DFT results

pyrophanite (manganese(II) titanate) / DFT-PBE / lattice constant a: 5.137 Å / lattice constant c: 14.325 Å; vs experiment: a = 5.137 Å (ilmenite, 298 K)
Ba₂LuUO₆ (space group I4/m, tetragonal) / r²SCAN+U / electrons per atom (filled shells, U 6d): 1.6 / band centre from the valence band top (filled shells, U 6d): -3.86 eV / electrons per atom (filled shells, U 5f): 2.6 / band centre from the valence band top (filled shells, U 5f): -1.61 eV / electrons per atom (filled shells, O 2p): 4.9 / band centre from the valence band top (filled shells, O 2p): -2.86 eV
CuAuInGaTe₄ (space group I4̄, tetragonal) / the study of doping limits (r²SCAN, against HSE06's band edges) / n-type doping limit below the conduction-band bottom: 0.31 eV / p-type doping limit above the valence-band top: -0.16 eV
VPt₉Sn₂ (space group P4/mmm, tetragonal) / DFT-r2SCAN / plasma frequency: 2.51 eV / rms Fermi velocity: 2.99 ×10⁵ m/s / resistivity times mean free path: 25.5 ×10⁻¹⁶ Ω m² / lowest plasma frequency: 1.98 eV / highest plasma frequency: 2.74 eV / resistivity times mean free path along best axis: 22.0 ×10⁻¹⁶ Ω m²
CrPHS (space group R3m, rhombohedral) / r²SCAN+rVV10 / field gradient Vzz (H): 1.61 ×10²¹ V/m² / field gradient's asymmetry (H): 0.00 / quadrupole coupling size (H): 0.111 MHz / highest NQR line (H): 0.084 MHz / field gradient Vzz (S): -4.16 ×10²¹ V/m² / field gradient's asymmetry (S): 0.00
Al₄TiO₈ (space group C2/m, monoclinic), interstitial titanium (Tiᵢ) / r²SCAN with HSE06 band edges (remark: further charges may be stable) / unpaired electrons (charge +4): 0.00 / unpaired electrons (charge +3): 1 / unpaired electrons (charge +1): 1
La₄Ni₃Ge₈ (space group Pmm2, orthorhombic) / DFT-r2SCAN / calculated band gap: 0.0 eV
HfZr₂N₃ (space group P2₁/m, monoclinic) / MACE-MPA-0 (machine-learned potential) / formation energy: -1.8 eV per atom
YbPdAl₂ (space group Cmcm, orthorhombic) / DFT-r2SCAN / wavelength (dip in reflectance): 440 nm / reflectance (dip in reflectance): 49 %
silicon(IV) selenide (space group P2₁/c, monoclinic), interstitial selenium (Seᵢ) / r²SCAN+rVV10 with HSE06 band edges (remark: further charges may be stable) / zero phonon line (electron capture at charge +1): 2.74 eV / relaxation energy (electron capture at charge +1): 0.20 eV / mean phonon energy (electron capture at charge +1): 38 meV / lower bound on the Huang Rhys factor (electron capture at charge +1): 5.2 / classical barrier to nonradiative capture (electron capture at charge +1): 8.06 eV / emission peak if radiative (electron capture at charge +1): 2.54 eV
Mg₂ZrNi₉ (space group R3̄m, rhombohedral), substitutional tantalum impurity at the zirconium site (Ta_Zr), substitution level 1/4 / PBEsol+DMFT / largest lasting moment of a d shell in the paramagnet: 0.145 μB / largest instantaneous moment of a d shell: 1.015 μB
Zn4InGaO7 (space group P63/mmc) / DFT-r2SCAN / gap slope with pressure: 16.2 meV/GPa / calculated gap slope with log volume: -2.66 eV / calculated least direct gap slope with log volume: -2.66 eV / hydrostatic bulk modulus: 164 GPa
Sr₂BN₂Br (space group R3̄m, rhombohedral), temp. 300 K / DFT-r2SCAN / cubic forces at classical thermal displacements percent of harmonic: 17
cadmium carbodiimide (space group R3̄m, rhombohedral), interstitial hydrogen (Hᵢ), at the chemical potential limit most favorable to the defect / r²SCAN with HSE06 band edges / formation energy with Fermi level in mid gap: 1.80 eV
Fr₂TlAs (space group Amm2, orthorhombic) / r²SCAN shifted to the HSE06 gap with spin–orbit coupling / refractive index at long wavelengths: 3.30 / electronic permittivity: 10.9 / refractive index at 589 nm: 2.76 / birefringence at long wavelengths: 0.870 / birefringence at 589 nm: 0.625 / onset of direct absorption at 1 per μm: 0.44 eV
Na3CeEr2S6 (space group C2/m) / DFT-r2SCAN / electron density of states mass: 1.7 m_e / effective density of conduction states at 300 K: 5.5e+19 per cm³ / distance to the next conduction band of its spin: 0.09 eV / hole density of states mass: 23 m_e / effective density of valence states at 300 K: 2.8e+21 per cm³ / distance to the next valence band of its spin: 2.00 eV
Tl2InCl3 (space group Cmcm) / r²SCAN+rVV10 / distance to the next valence band: 0.00 eV
PdSe₂ monolayer contacted by Pd(111) / r²SCAN+rVV10 / unrelaxed work of separation: 1.876 J/m² / spacing: 2.058 Å / work function of the contact: 5.315 eV / change of vacuum level on adding the sheet: -0.284 eV
GaSe₂ (space group P1, triclinic) / DFT-HSE06 / lattice constant a: 3.890 Å / lattice constant b: 6.352 Å / lattice constant c: 7.241 Å / density: 4.702 g/cm³ / mean distance to the nearest neighbour: 2.368 Å
BaSiN2 (space group Cmce), La on Ba's site, in the growth that favours it most / r²SCAN with HSE06 band edges (remark: further charges may be stable) / formation energy with Fermi level at valence band top (charge +1): -1.77 eV
CrGeO₄ (space group I4₁md, tetragonal) / r²SCAN+U, quasi-harmonic to first order / mean linear thermal expansion at 300 K by r2SCAN+U: 5.8 10⁻⁶/K / mean linear thermal expansion from 300 to 1000 K by r2SCAN+U: 7.7 10⁻⁶/K / mean Grüneisen parameter at 300 K by r2SCAN+U: 1.367 / thermal pressure coefficient at 300 K by r2SCAN+U: 4.21 MPa/K
WMo₂S₆ (space group P3m1, trigonal) / r²SCAN and r²SCAN+rVV10 / largest Pockels coefficient: 0.16 pm/V / largest n3r: 7.76 pm/V / largest n3r over the permittivity along the field: 0.66 pm/V
MnPd₃Au₂ (space group Cmmm, orthorhombic) / DFT-r2SCAN / plasma frequency: 5.46 eV / rms Fermi velocity: 7.34 ×10⁵ m/s / resistivity times mean free path: 13.6 ×10⁻¹⁶ Ω m² / lowest plasma frequency: 5.20 eV / highest plasma frequency: 5.73 eV / resistivity times mean free path along best axis: 12.2 ×10⁻¹⁶ Ω m²
BeZnGe₂As₄ (space group I4̄, tetragonal) / PET-OMat-S (machine-learned potential) / lowest optical phonon at the zone centre (negative if imaginary): 85.59 cm⁻¹ / mean lattice thermal conductivity at 300 K: 21.61 W/(m K) / lattice thermal conductivity across the c axis at 300 K: 22.49 W/(m K) / lattice thermal conductivity along the c axis at 300 K: 19.83 W/(m K) / mean lattice thermal conductivity at 300 K with a single isotope of each element: 22.46 W/(m K)
Th2CoB10 (space group Pbam) / DFT-r2SCAN (remark: metallic, and in good metals electrons carry most of the heat) / bulk over shear modulus: 1.25 / longitudinal sound speed: 7.52 km/s / transverse sound speed: 4.68 km/s / mean sound speed: 5.15 km/s / Debye temperature: 710 K / minimum lattice thermal conductivity: 2.0 W/(m K)
amorphous C:H (49 at.% H, 2.168 g/cc) / r²SCAN+rVV10 (remark: a learned potential made the glass; the glass is under strong stress; this method failed its lab check; its conductivities tend to be low) / Allen-Feldman thermal conductivity (600 K): 1.85 W/(m K)
CsPuMo2O8 (space group P-3m1) / r²SCAN+U / energy above hull: 37 meV/atom / density: 4.37 g/cm³
K₂PbBe₂F₈ (space group R3̄m, rhombohedral), conduction-band electrons / r²SCAN with spin–orbit coupling / highest power factor over relaxation time (300 K): 10 ×10¹⁰ W/(m K² s) / highest power factor over relaxation time (600 K): 9.2 ×10¹⁰ W/(m K² s) / highest power factor over relaxation time (900 K): 7.1 ×10¹⁰ W/(m K² s)
Ca₂RhPdZn (space group Imm2, orthorhombic) / DFT-r2SCAN / plasma frequency: 4.64 eV / rms Fermi velocity: 6.96 ×10⁵ m/s / resistivity times mean free path: 16.3 ×10⁻¹⁶ Ω m² / lowest plasma frequency: 3.86 eV / highest plasma frequency: 5.19 eV / resistivity times mean free path along best axis: 13.2 ×10⁻¹⁶ Ω m²
ferroelectric orthorhombic HfO₂(210)/hexagonal Ti(0001) interface / r²SCAN+rVV10 (remark: this method missed its lab check) / static permittivity of the film along the normal: 19.9
Mn₂VO₄ (space group Cm, monoclinic) / r²SCAN+U / effective density of valence states at 300 K: 1.3e+20 per cm³ / distance to the next valence band of its spin: 0.04 eV / distance to the valence top of the other spin: 0.36 eV
fcc Al(110)/orthorhombic NdRhO₃(001) interface / r²SCAN+rVV10 (remark: this method failed a lab check: work of separation) / work of separation: 3.19 J/m²